First-principles data

With DFT-r2SCAN, we obtain for the Mo-Rh-Pt compound MoRhPt$_2$ (space group I$\bar{4}$m2) a R(450 nm) of 69 %, a R(550 nm) of 69 %, a R(633 nm) of 71 % and a R(650 nm) of 70 %.

Calculations on the Y-Au-In-Ga compound Y$_2$Au$_4$InGa$_3$ (space group P$\bar{4}$m2) with DFT-r2SCAN yield a R(450 nm) of 47 %, a R(550 nm) of 51 %, a R(633 nm) of 57 % and a R(650 nm) of 60 %.

Calculations on Ge (space group I4/mmm) with DFT-r2SCAN yield a R(450 nm) of 52 %, a R(550 nm) of 46 %, a R(633 nm) of 42 % and a R(650 nm) of 41 %.

Calculations on the nickel rhodium boride NiRhB (space group C2/m) with DFT-r2SCAN yield a R(450 nm) of 46 %, a R(550 nm) of 53 %, a R(633 nm) of 56 % and a R(650 nm) of 56 %.

Calculations on the Sr-Ag-In-Ga compound Sr$_2$AgIn$_4$Ga$_3$ (space group P$\bar{4}$m2) with DFT-r2SCAN yield a R(450 nm) of 59 %, a R(550 nm) of 62 %, a R(633 nm) of 63 % and a R(650 nm) of 63 %.

With DFT-r2SCAN, we obtain for the Pd-Au-In compound Pd$_2$Au$_3$In (space group Fddd) a R(450 nm) of 46 %, a R(550 nm) of 54 %, a R(633 nm) of 61 % and a R(650 nm) of 62 %.

Calculations on HoFe₂Si₂ (space group I4/mmm) with DFT-r2SCAN yield a R(450 nm) of 39 %, a R(550 nm) of 46 %, a R(633 nm) of 47 % and a R(650 nm) of 47 %.

Calculations on MoP (space group P-6m2) with DFT-r2SCAN yield a R(450 nm) of 49 %, a R(550 nm) of 47 %, a R(633 nm) of 46 % and a R(650 nm) of 45 %.

Calculations on ScMg2Ga6 (space group P6/mmm) with DFT-r2SCAN yield a R(450 nm) of 73 %, a R(550 nm) of 72 %, a R(633 nm) of 70 % and a R(650 nm) of 70 %.

With DFT-r2SCAN, we obtain for TaHfCAs (space group P$\bar{6}$m2) a R(450 nm) of 41 %, a R(550 nm) of 50 %, a R(633 nm) of 56 % and a R(650 nm) of 57 %.

With DFT-r2SCAN, we obtain for the yttrium ruthenium silicide Y$_2$RuSi$_2$ (space group P4/mbm) a R(450 nm) of 45 %, a R(550 nm) of 43 %, a R(633 nm) of 43 % and a R(650 nm) of 45 %.

With DFT-r2SCAN, we obtain for the titanium osmium phosphide TiOsP (space group P$\bar{6}$2m) a R(450 nm) of 53 %, a R(550 nm) of 52 %, a R(633 nm) of 52 % and a R(650 nm) of 53 %.

Calculations on the Ti-Nb-Sn compound TiNb$_2$Sn (space group P4$_2$/mmc) with DFT-r2SCAN yield a R(450 nm) of 52 %, a R(550 nm) of 54 %, a R(633 nm) of 58 % and a R(650 nm) of 58 %.

Calculations on the Sr-Mg-Ga compound SrMg$_9$Ga$_2$ (space group I4$_1$/amd) with DFT-r2SCAN yield a R(450 nm) of 79 %, a R(550 nm) of 76 %, a R(633 nm) of 77 % and a R(650 nm) of 77 %.

With DFT-r2SCAN, we obtain for the molybdenum chromium silicide MoCrSi$_4$ (space group P4/mmm) a R(450 nm) of 50 %, a R(550 nm) of 47 %, a R(633 nm) of 45 % and a R(650 nm) of 44 %.

With DFT-r2SCAN, we obtain for the La-Mg-Ag compound LaMgAg$_4$ (space group F$\bar{4}$3m) a R(450 nm) of 54 %, a R(550 nm) of 59 %, a R(633 nm) of 66 % and a R(650 nm) of 67 %.